Computed values

BiNbSe4 in P63/mmc by r2SCAN+rVV10 -> unit-cell volume (12 atoms) 304.8 Å³